Within rVV10, a neutral Se vacancy (site 2 of 8) in TaTi2SnSe8 (P3m1) (36-atom cell) is found to have a density of states within about 0.4 eV of the Fermi level of 0.449 states/eV per atom.
Within DFT-LDA, GeSb2 (Pbam) is found to have a density of states within about 0.4 eV of the Fermi level of 0.133 states/eV per atom.